KCuThS3 (space group Cmcm)
functional: DFT-r2SCAN
average partial charge on potassium by Bader partitioning: 0.84 e
average partial charge on copper by Bader partitioning: 0.42 e
average partial charge on thorium by Bader partitioning: 2.33 e
average partial charge on sulfur by Bader partitioning: -1.20 e

tetragonal Hf₄CuAu (space group P4/mmm, #123)
functional: DFT-r2SCAN
average partial charge on copper by Bader partitioning: -1.24 e
average partial charge on gold by Bader partitioning: -1.48 e

monoclinic Y₆C₂OSe₃ (space group C2/m, #12)
functional: DFT-r2SCAN
average partial charge on yttrium by Bader partitioning: 1.79 e
average partial charge on carbon by Bader partitioning: -2.37 e
average partial charge on oxygen by Bader partitioning: -1.57 e
average partial charge on selenium by Bader partitioning: -1.47 e

Ge2(BF4)F3 (space group Pnma)
functional: r2SCAN+rVV10
average partial charge on germanium by Bader partitioning: 1.59 e
average partial charge on boron by Bader partitioning: 2.52 e
average partial charge on fluorine by Bader partitioning: -0.81 e

triclinic Ba₂Cu₃F₁₂ (space group P1̄, #2)
functional: DFT-r2SCAN
average partial charge on barium by Bader partitioning: 1.77 e
average partial charge on copper by Bader partitioning: 1.66 e
average partial charge on fluorine by Bader partitioning: -0.71 e

orthorhombic TaZn₁₆ (space group Cmcm, #63)
functional: DFT-r2SCAN
average partial charge on tantalum by Bader partitioning: 0.84 e
average partial charge on zinc by Bader partitioning: -0.05 e

trigonal LaCeCu₂Ge₂ (space group P3̄m1, #164)
functional: DFT-r2SCAN
average partial charge on lanthanum by Bader partitioning: 1.56 e
average partial charge on cerium by Bader partitioning: 1.54 e
average partial charge on copper by Bader partitioning: -0.40 e
average partial charge on germanium by Bader partitioning: -1.15 e

rhombohedral Li₃Pa₃USe₈ (space group R3̄m, #166)
functional: DFT-r2SCAN
average partial charge on lithium by Bader partitioning: 0.91 e
average partial charge on protactinium by Bader partitioning: 1.92 e
average partial charge on uranium by Bader partitioning: 1.81 e
average partial charge on selenium by Bader partitioning: -1.29 e

orthorhombic Sr₂BiTe (space group Cmcm, #63)
functional: r2SCAN+rVV10
average partial charge on strontium by Bader partitioning: 1.41 e
average partial charge on bismuth by Bader partitioning: -1.32 e
average partial charge on tellurium by Bader partitioning: -1.50 e

monoclinic Tl₂LaYS₄ (space group P2/m, #10)
functional: r2SCAN+rVV10
average partial charge on thallium by Bader partitioning: 0.61 e
average partial charge on lanthanum by Bader partitioning: 1.90 e
average partial charge on yttrium by Bader partitioning: 2.02 e
average partial charge on sulfur by Bader partitioning: -1.28 e

Ti7Co6 (space group R-3m)
functional: DFT-r2SCAN
average partial charge on titanium by Bader partitioning: 1.02 e
average partial charge on cobalt by Bader partitioning: -1.19 e

monoclinic CaBiO₂Br (space group P2₁/m, #11)
functional: DFT-r2SCAN
average partial charge on calcium by Bader partitioning: 1.59 e
average partial charge on bismuth by Bader partitioning: 1.84 e
average partial charge on oxygen by Bader partitioning: -1.32 e
average partial charge on bromine by Bader partitioning: -0.80 e